Calculated properties

| Crystal | Symmetry | Method | Remark | Result |
|---|---|---|---|---|
| trigonal N<sub>2</sub>RuW | No. 156 | r2SCAN+D3(BJ)-ATM | - | cell volume V (Z = 4) 160.4 Å³ |
| triclinic C<sub>8</sub>H<sub>12</sub>N<sub>4</sub> | No. 2 | HSE06+D3 | - | conventional cell volume (24 atoms) 226.7 Å³ |
| MgZr4Ni4Cu2Pb4Sn | I-4 | r2SCAN+rVV10 | - | unit-cell volume 602.2 Å³; number of atoms in the cell 32 |
| monoclinic CdO<sub>2</sub>Pb | No. 11 | MACE-MPA-0 (machine-learned potential) | doubtful: it relaxed to a cell whose proportions differ from the given one's by over 8% | unit cell volume (Z = 2) 164.8 Å³ |
| cubic AgAlMgNi | No. 216 | LAK | - | volume of the unit cell 244.2 Å³; number of formula units Z 4; volume per atom 15.26 Å³ |
| hexagonal GeIrTa | No. 187 | vdW-DF-cx | - | unit cell volume (3 atoms) 46.12 Å³; volume per atom 15.37 Å³ |
| trigonal BaO<sub>8</sub>Re<sub>2</sub> | No. 157 | DFT-r2SCAN | - | volume of the unit cell 541.2 Å³; number of atoms in the cell 33; volume per atom 16.40 Å³ |
| tetragonal Al<sub>5</sub>As<sub>4</sub>P | No. 119 | LAK | - | cell volume V 459.1 Å³; number of formula units Z 2 |
| orthorhombic MoS<sub>8</sub>W<sub>3</sub> | No. 44 | PET-OMat-S+D3(BJ) (machine-learned potential) | - | volume of the unit cell 422.5 Å³; number of formula units Z 2; volume per atom 17.60 Å³ |
| tetragonal Cu<sub>9</sub>GdSn<sub>4</sub> | No. 140 | PBE+U | - | unit cell volume (Z = 4) 933.0 Å³ |
| cubic Cl<sub>6</sub>K<sub>2</sub>S | No. 225 | WC | - | volume of the conventional unit cell 894.3 Å³; number of formula units Z 4 |
| monoclinic AgBi<sub>2</sub>SnTe<sub>4</sub> | No. 10 | PET-MAD-S 1.6 (machine-learned potential) | - | volume of the conventional unit cell (Z = 1) 252.4 Å³ |
| tetragonal F<sub>8</sub>IY | No. 119 | r2SCAN+rVV10 | - | volume of the conventional unit cell 260.6 Å³; number of atoms in the cell 20 |
| trigonal AgAuCu<sub>2</sub> | No. 156 | vdW-DF-cx | - | cell volume V 58.70 Å³; number of formula units Z 1 |
| cubic CaO<sub>24</sub>Sr<sub>7</sub>Zr<sub>8</sub> | No. 221 | MACE-MPA-0 (machine-learned potential) | - | conventional cell volume 589.3 Å³; number of formula units Z 1 |
| cubic perovskite O<sub>3</sub>PbSn | No. 221 | TPSS | - | cell volume (Z = 1) 69.17 Å³ |
| orthorhombic CaMgSi | No. 62 | DFT-PBEsol | - | volume of the conventional unit cell 267.6 Å³; number of atoms in the cell 12 |
| La2Ga3Al2 | Cmcm | DFT-r2SCAN | - | unit cell volume (28 atoms) 633.1 Å³ |
| Hf2WFe5B2 | P4/mbm | DFT-r2SCAN | - | unit cell volume 229.6 Å³; number of atoms in the cell 20; volume per atom 11.48 Å³ |
| monoclinic O<sub>5</sub>PV | No. 12 | PBE+U | - | cell volume V (28 atoms) 342.5 Å³; volume per atom 12.23 Å³ |
| monoclinic AlMgP<sub>2</sub>Rb | No. 14 | DFT-r2SCAN | - | volume of the conventional unit cell 490.8 Å³; number of atoms in the cell 20 |
| t-BaF<sub>4</sub>Sn | - | rev-vdW-DF2 | - | unit cell volume (12 atoms) 208.9 Å³ |
| cerussite (PbCO3) | Pnma | revTPSS | - | unit cell volume (Z = 4) 272.0 Å³ |
| cubic CsF<sub>3</sub>V | - | r2SCAN+D3(BJ) | - | unit cell volume (Z = 1) 76.72 Å³ |